Simulation summary

ZnSb2F8 (C2/m, No. 12); r2SCAN+U, scaled to measurement; Mn²⁺ luminescence energy from r2SCAN+U 2.10 eV